When YAgSe2 [P3m1, no. 156] is calculated with PET-OMAD-S (machine-learned potential), the C44 is 9.07 GPa, the maximum zone-centre phonon frequency ω_max of the modelled cell is 206.7 1/cm, the isotropic Poisson ratio (VRH) is 0.382, the longitudinal wave velocity of the polycrystalline aggregate is 3.702 km/s, the transverse sound velocity vt of the polycrystalline aggregate is 1.617 km/s and the Debye temperature derived from elastic moduli is 185.3 K. We ran PET-OMAD-S (machine-learned potential) on Cs3Rb2AuSb2 [R-3m, no. 166] and found that its C44 is 4.33 GPa, its maximum zone-centre phonon frequency ω_max of the modelled cell is 163.5 1/cm, its isotropic Poisson ratio (VRH) is 0.294, its longitudinal wave velocity of the polycrystalline aggregate is 2.209 km/s, its transverse sound velocity vt of the polycrystalline aggregate is 1.194 km/s and its Debye temperature derived from elastic moduli is 114.9 K. We ran PET-OMAD-S (machine-learned potential) on Ga2Al2P3Bi [P3m1] and found that its C44 is 27.41 GPa, its isotropic Poisson ratio (VRH) is 0.307, its longitudinal wave velocity of the polycrystalline aggregate is 4.868 km/s, its transverse sound velocity vt of the polycrystalline aggregate is 2.568 km/s and its Debye temperature derived from elastic moduli is 302.2 K. We ran PET-OMat-S (machine-learned potential) on HfIr2Ga [I4/mmm] and found that its C44 is 88.83 GPa, its isotropic Poisson ratio (VRH) is 0.333, its longitudinal wave velocity of the polycrystalline aggregate is 4.396 km/s, its transverse sound velocity vt of the polycrystalline aggregate is 2.199 km/s and its Debye temperature derived from elastic moduli is 292.3 K. We ran PET-OMat-S (machine-learned potential) on Ti2Ir [I4/mmm, no. 139] and found that its C44 is 119.6 GPa, its isotropic Poisson ratio (VRH) is 0.282, its longitudinal wave velocity of the polycrystalline aggregate is 5.311 km/s, its transverse sound velocity vt of the polycrystalline aggregate is 2.928 km/s and its Debye temperature derived from elastic moduli is 389.9 K. We ran PET-OMAD-S (machine-learned potential) on Ca3CuAl3Sn2 [P-62m, no. 189] and found that its C44 is 50.82 GPa, its isotropic Poisson ratio (VRH) is 0.219, its longitudinal wave velocity of the polycrystalline aggregate is 4.999 km/s, its transverse sound velocity vt of the polycrystalline aggregate is 3.000 km/s and its Debye temperature derived from elastic moduli is 352.4 K. When ZrNb3C3 [R3m, no. 160] is calculated with MACE-MPA-0 (machine-learned potential), the C44 is 12.63 GPa and the isotropic Poisson ratio (VRH) is 0.397. We ran PET-OMat-S (machine-learned potential) on ThSi2-type uranium disilicide and found that its C44 is 65.09 GPa, its isotropic Poisson ratio (VRH) is 0.313, its longitudinal wave velocity of the polycrystalline aggregate is 4.609 km/s, its transverse sound velocity vt of the polycrystalline aggregate is 2.405 km/s and its Debye temperature derived from elastic moduli is 306.4 K. We ran rev-vdW-DF2 on ScPdSn [F-43m, no. 216] and found that its C44 is 30.17 GPa, its isotropic Poisson ratio (VRH) is 0.354, its longitudinal wave velocity of the polycrystalline aggregate is 4.523 km/s, its transverse sound velocity vt of the polycrystalline aggregate is 2.153 km/s and its Debye temperature derived from elastic moduli is 259.2 K. We ran MACE-MPA-0 (machine-learned potential) on Ga4Al3NP6 [R3m, no. 160] and found that its C44 is 38.62 GPa, its isotropic Poisson ratio (VRH) is 0.307, its empirically estimated Vickers hardness is 6.013 GPa, its longitudinal wave velocity of the polycrystalline aggregate is 6.455 km/s, its transverse sound velocity vt of the polycrystalline aggregate is 3.407 km/s and its Debye temperature derived from elastic moduli is 422.4 K. We ran PET-OMat-S (machine-learned potential) on CoFeSb [P4/nmm] and found that its C44 is 43.14 GPa, its isotropic Poisson ratio (VRH) is 0.346, its longitudinal wave velocity of the polycrystalline aggregate is 4.006 km/s, its transverse sound velocity vt of the polycrystalline aggregate is 1.942 km/s and its Debye temperature derived from elastic moduli is 261.7 K. We ran PET-OMAD-S (machine-learned potential) on Sc3Rh2Pt [P4/mmm, no. 123] and found that its C44 is 59.07 GPa, its isotropic Poisson ratio (VRH) is 0.371, its longitudinal wave velocity of the polycrystalline aggregate is 4.623 km/s, its transverse sound velocity vt of the polycrystalline aggregate is 2.091 km/s and its Debye temperature derived from elastic moduli is 275.7 K.